Computed values

Mn7OF12 (space group P-4) was studied in r2SCAN+U+rVV10, by a search for non-collinear orders, where its net moment with spins free to turn equals 0.00 μB per formula unit. Sm$_2$Cr$_2$Fe$_{15}$ (space group No. 166) was studied in DFT (r2SCAN), where its bulk modulus equals 134 GPa. Within DFT (r2SCAN), Rb$_4$OsO$_4$ (space group No. 12) is found to have a bulk modulus of 31 GPa. Within DFT (r2SCAN), Ba$_2$Pd$_4$Sn$_3$Sb (space group No. 115) is found to have a states at the Fermi level per eV per atom of its element (Ba 5d) of 0.54, a states at the Fermi level per eV per atom of its element (Pd 4d) of 0.27, a states at the Fermi level per eV per atom of its element (Sn 5s) of 0.056, a states at the Fermi level per eV per atom of its element (Sn 5p) of 0.74, a states at the Fermi level per eV per atom of its element (Sb 5s) of 0.031 and a states at the Fermi level per eV per atom of its element (Sb 5p) of 0.40. K$_2$Be$_3$SiAs$_4$ (space group No. 21) was studied in hybrid DFT (HSE06), where its calculated least direct gap equals 1.52 eV, its calculated band gap with spin-orbit coupling equals 1.41 eV and its calculated least direct gap with spin-orbit coupling equals 1.41 eV. Within r2SCAN+rVV10, Rh4Ti3Te4 (space group I-42m) is found to have a density of 7.87 g/cm³, an energy above competing phases of -70 meV/atom and a cohesive energy of 5.19 eV/atom. Within DFT (r2SCAN), RbK(OH)Cl (space group P21/m) is found to have an electron mass (at 6° from the normal to the bc plane) of 0.43 m_e and an electron mass (across that direction) of 0.47 m_e. Pb$_2$BiNbO$_6$ (space group No. 123) was studied in PET-OMat-S (machine-learned potential), where its lowest optical phonon at the zone centre (negative if imaginary) equals -230.4 cm⁻¹. Hg$_4$BeSe$_5$ (space group No. 82) was studied in r2SCAN+SOC (remark: The undoped crystal's own electrons and holes change the coefficient by 10 μV/K or more up to 10¹⁹ per cm³ at 300 K, up to 10¹⁹ at 600 K and up to 10²⁰ at 900 K, and the second set's often at heavier doping and lower temperature too. Those values, of which some even have their sign reversed, hang on the gap, and on giving electrons and holes the same relaxation time. r2SCAN usually makes a gap too narrow. HSE06 gives these bands a gap of 0.50 eV), where its undoped Seebeck coefficient with scattering by density of states (300 K) equals -75 μV/K, its undoped Seebeck coefficient with scattering by density of states (600 K) equals -37 μV/K and its undoped Seebeck coefficient with scattering by density of states (900 K) equals -31 μV/K. When YVO4 (I41/amd) is measured, the optical gap is 4.0 eV (absorption edge, approximate). Within hybrid DFT (HSE06), zircon-type YVO$_4$ is found to have a calculated least direct gap of 4.49 eV. a crystalline Ir/Al$_2$O$_3$ stack was studied in r2SCAN with HSE06 band edges (remark: a learned potential made the glass; doubtful), where its hole barrier equals 3.227 eV. Cs3La2CeSe6 (space group C2/m, #12) was studied in r2SCAN+rVV10 shifted to the HSE06 gap, where its refractive index at long wavelengths equals 2.05, its electronic permittivity equals 4.19, its refractive index at 589 nm equals 2.11, its birefringence at long wavelengths equals 0.067, its birefringence at 589 nm equals 0.078 and its Abbe number equals 24.